Simulation summary

cubic Laves phase ZrMo2 by PBEsol → Poisson's ratio (Hill average) 0.365, longitudinal speed of sound in a polycrystal 5.672 km/s, transverse speed of sound in a polycrystal 2.611 km/s, elastic Debye temperature 335.3 K; vs observed: longitudinal speed of sound = 5733 m/s (C15 Laves, polycrystal, 0.7% porosity, sample contains 5% Mo, pulse-echo ultrasound), transverse speed of sound = 2762 m/s, or 2.762 km/s (C15 Laves, polycrystal, sample with 5% Mo, 0.7% porosity, ultrasonic pulse-echo)